Calculated properties

Task: estimate the r2SCAN result for TaPd4In (space group C2/m).
Answer: interband ε2 (3 eV) 19 and interband ε2 (5 eV) 7.9

Task: estimate the r2SCAN result for Y6Ge3Se2S (space group C2/m).
Answer: interband ε2 (3 eV) 8.1 and interband ε2 (5 eV) 7.5

Task: estimate the r2SCAN result for Nb3VMo4 (space group Pmmm).
Answer: interband ε2 (0.5 eV) 72, interband ε2 (0.75 eV) 42, interband ε2 (1 eV) 32, interband ε2 (1.25 eV) 31, interband ε2 (1.5 eV) 28 and interband ε2 (2 eV) 23

Q: What does r2SCAN give for AlHf4N2S (space group P-6m2)?
A: The interband ε2 (3 eV) is 14 and the interband ε2 (5 eV) is 6.7.